Calculated properties

Cs₂ScInTe₄ (C2)
functional: r2SCAN
mean bond length between the In site and its 4 nearest neighbours: 2.804 Å

CdIn₄Se₇ (C2/c)
functional: r2SCAN
mean bond length between the In site and its 4 nearest neighbours: 2.604 Å